According to DFT (r2SCAN), O2 Sn1 in Pnma, #62 has a cell volume V of 140.1 Å³ and a number of formula units Z of 4.